First-principles data

Compound & Space group & Case & Theory & Result \\
\hline
(31$\bar{1}$) Co$_2$(OH)$_3$Cl surface & C2/m, #12 & terminated by OHCl over 2 Co, from the bulk band edges & HSE06 & surface EA 3.04 eV \\
KOH·H$_2$O & P2$_1$/c, #14 & - & r2SCAN & mean atoms-in-molecules (AIM) basin volume for K 19.6 Å³; mean atoms-in-molecules (AIM) basin volume for O 18.4 Å³; mean atoms-in-molecules (AIM) basin volume for H 1.7 Å³ \\